[HSE12s] Nb3Rh2Pt [P4/mmm]: unit-cell volume = 93.08 Å³, number of atoms in the cell = 6
[r²SCAN] Ti6O11(OH)2 [C2/m]: unit-cell volume (Z = 2) = 506.9 Å³
[r2SCAN+SOC] Ca3Cd [Pm-3m]: unit-cell volume (Z = 1) = 136.5 Å³
[r²SCAN] NbNF [I41md]: unit-cell volume = 175.0 Å³, number of formula units Z = 4
[r²SCAN] Sm3Tl5 [Cmmm]: unit-cell volume (16 atoms) = 444.8 Å³
[r²SCAN] TiPd3Be2 [P4/mmm]: unit-cell volume = 75.06 Å³, number of atoms in the cell = 6
[PBEsol] NbCo [Pm-3m]: unit-cell volume (2 atoms) = 27.95 Å³
[PET-OMat-S+D3(BJ) (machine-learned potential)] wurtzite InP [P6_3mc]: unit-cell volume = 102.3 Å³, number of atoms in the cell = 4
[PET-MAD-S 1.6 (machine-learned potential)] Cd4HgS2Se3 [Cm]: unit-cell volume = 551.2 Å³, number of atoms in the cell = 20
[PBE+U] BiSbCrO5 [P-1]: unit-cell volume (16 atoms) = 229.3 Å³
[r²SCAN] ScHfAg [C2/m]: unit-cell volume (Z = 4) = 249.5 Å³, volume per atom = 20.79 Å³
[r²SCAN] TiSi2O6 [Fdd2]: unit-cell volume = 1225 Å³, number of atoms in the cell = 72, volume per atom = 17.02 Å³
[r²SCAN] osarsite (OsAsS) [P21/c]: unit-cell volume = 196.8 Å³, number of formula units Z = 4
[r²SCAN] La2CuBr [R-3m]: unit-cell volume (hexagonal axes, Z = 6) = 711.8 Å³
[TM] Mo8Al [C2/m]: unit-cell volume (Z = 2) = 278.4 Å³
[BEEF-vdW] CuMnO2 [C2/m]: unit-cell volume = 97.52 Å³, number of atoms in the cell = 8
[r²SCAN] Hf2AuSb3 [P-4m2]: unit-cell volume = 136.1 Å³, number of formula units Z = 1
[PBEsol] Nb5Mn4Ru [P4/mmm]: unit-cell volume = 141.9 Å³, number of formula units Z = 1
[rVV10] Al2SnI6 [R3]: unit-cell volume (hexagonal axes) = 1092 Å³, number of atoms in the cell = 27, volume per atom = 40.46 Å³
[HSE06] Y2Si2O7 [P4_12_12]: unit-cell volume (Z = 4) = 534.6 Å³, volume per atom = 12.15 Å³
[BEEF-vdW] BaCaPd2Al4 [Amm2]: unit-cell volume = 365.8 Å³, number of formula units Z = 2
[r²SCAN] MgPt7 [Fm-3m]: unit-cell volume = 487.0 Å³, number of formula units Z = 4
[r²SCAN] Sc2MgC4 [P2/m]: unit-cell volume (7 atoms) = 85.40 Å³
[PBE+U] MnTi2As2O10 [P2_1/c]: unit-cell volume = 401.1 Å³, number of atoms in the cell = 30, volume per atom = 13.37 Å³